PBEsol predicts that HfCs4O4 (C2/m) has a volume of the conventional unit cell (18 atoms) of 449.5 Å³.